Y2GeC in P63/mmc
functional: DFT-HSE06
compression modulus: 89 GPa